Calculated properties

Q: What does vdW-DF3-opt1 give for hexagonal AgF [P6$_3$/mmc]?
A: The conventional cell volume is 55.03 Å³ and the number of formula units Z is 2.

Q: What does GGA-PBEsol give for tetragonal BeZnSe$_2$ [I-42d]?
A: The unit cell volume is 310.4 Å³, the number of atoms in the cell is 16 and the volume per atom is 19.40 Å³.

Task: estimate the r²SCAN+rVV10 result for rhombohedral Tl$_2$BrF [R-3m].
Answer: unit cell volume (hexagonal axes, 12 atoms) 325.7 Å³ and volume per atom 27.14 Å³

Q: What does PET-OMat-S (machine-learned potential) give for orthorhombic Ir$_3$Rh$_3$Pt$_2$Al$_8$ [Fmm2]?
A: The unit cell volume (Z = 4) is 890.5 Å³.

Q: What does PET-OMAD-S (machine-learned potential) give for monoclinic BaHfAu$_8$Sb$_4$ [C2/m]?
A: The volume of the conventional unit cell is 606.0 Å³ and the number of atoms in the cell is 28.

Task: estimate the r2SCAN meta-GGA result for Cu3Al [P63/mmc].
Answer: conventional cell volume 96.47 Å³ and number of formula units Z 2

Q: What does HSE06 hybrid DFT give for tetragonal Mg$_5$S$_4$Se [I4/mmm]?
A: The volume of the conventional unit cell is 362.2 Å³ and the number of formula units Z is 2.

Task: estimate the MACE-MPA-0 (machine-learned potential) result for Mg3Si2GeP6 [P31m].
Answer: volume of the conventional unit cell 265.7 Å³ and number of atoms in the cell 12

Task: estimate the r²SCAN+D3(BJ)-ATM result for tetragonal MgGa$_2$SnN$_4$ [I-42m].
Answer: unit cell volume (16 atoms) 199.9 Å³

Q: What does MACE-MPA-0 (machine-learned potential) give for tetragonal ordered BaZr$_{0.5}$Hf$_{0.5}$O$_3$ [P4/mmm]?
A: The unit cell volume (10 atoms) is 151.4 Å³.

Task: estimate the r2SCAN meta-GGA result for Lu2OsAl3 [R-3m].
Answer: cell volume V (hexagonal axes) 326.3 Å³ and number of formula units Z 3

Q: What does GGA-PBE give for Na2In2GeS6 [Cc]?
A: The unit-cell volume is 1176 Å³ and the number of atoms in the cell is 44.

Q: What does GGA-PBEsol give for rhombohedral CsNa$_2$As [R-3m]?
A: The unit cell volume (hexagonal axes, Z = 3) is 400.8 Å³.

Q: What does r2SCAN meta-GGA give for Ce2NpN4 [Pbam]?
A: The cell volume is 214.2 Å³ and the number of formula units Z is 2.

Q: What does PET-OMat-S (machine-learned potential) give for trigonal Sr$_3$Zr$_2$NbO$_9$ [P-3m1]?
A: The unit cell volume is 214.0 Å³ and the number of formula units Z is 1.

Task: estimate the MACE-MPA-0 (machine-learned potential) result for HfPbSi2CGe3 [Cm].
Answer: unit cell volume 329.6 Å³ and number of formula units Z 2

Task: estimate the MACE-MPA-0+D3(BJ) (machine-learned potential) result for ZrTiN2I2 [Pmm2].
Answer: unit cell volume (6 atoms) 135.5 Å³

Task: estimate the HSE06 hybrid DFT result for tetragonal Ti$_5$Li$_3$ [P4/mmm].
Answer: volume of the conventional unit cell (8 atoms) 146.1 Å³

Q: What does r2SCAN meta-GGA give for orthorhombic Zr$_3$RuO [Cmcm]?
A: The conventional cell volume is 335.8 Å³ and the number of formula units Z is 4.

Q: What does GGA-PBEsol give for hexagonal ScHf$_3$Ti$_2$ [P-62m]?
A: The cell volume (6 atoms) is 121.1 Å³.

Q: What does r²SCAN+D3(BJ)-ATM give for monoclinic C$_4$H$_4$O$_2$ [P2$_1$]?
A: The cell volume is 197.2 Å³ and the number of atoms in the cell is 20.

Task: estimate the GGA-PBE result for trigonal Co$_2$NiSi$_6$ [P-3m1].
Answer: volume of the unit cell 116.3 Å³ and number of atoms in the cell 9

Task: estimate the r2SCAN meta-GGA result for tetragonal Mg$_3$Pt$_4$Sn [I4/mmm].
Answer: unit cell volume (Z = 2) 257.1 Å³ and volume per atom 16.07 Å³

Task: estimate the r2SCAN meta-GGA result for LaSi5 [Immm].
Answer: unit cell volume 224.5 Å³ and number of atoms in the cell 12

Task: estimate the r2SCAN meta-GGA result for Ag11Sb [P-3m1].
Answer: volume of the conventional unit cell 215.6 Å³ and number of atoms in the cell 12

Task: estimate the r2SCAN meta-GGA result for L12 HfPt3 [Pm-3m].
Answer: unit cell volume 64.33 Å³ and number of atoms in the cell 4

Task: estimate the GGA-PBEsol result for HfTiS4 [P-4m2].
Answer: cell volume V (6 atoms) 112.0 Å³ and volume per atom 18.67 Å³

Task: estimate the r²SCAN+rVV10 result for tetragonal La$_2$ZnSnBi$_3$ [P-4m2].
Answer: conventional cell volume 209.4 Å³ and number of formula units Z 1

Task: estimate the MACE-MPA-0 (machine-learned potential) result for CsCNTe [Pnma] (remark: doubtful: it relaxed to a cell whose proportions differ from the given one's by over 8%).
Answer: unit cell volume (Z = 4) 561.9 Å³

Q: What does MACE-MPA-0 (machine-learned potential) give for monoclinic SiGeO$_4$ [C2/c]?
A: The unit cell volume is 622.1 Å³ and the number of formula units Z is 8.

Task: estimate the r2SCAN meta-GGA result for tetragonal Ta$_5$Ni$_2$C$_3$ [I4/mmm].
Answer: unit cell volume (Z = 2) 249.2 Å³

Q: What does r2SCAN meta-GGA give for hexagonal Nb$_{36}$Ga$_{17}$GeC$_{18}$ [P-6m2]?
A: The unit cell volume (72 atoms) is 1040 Å³.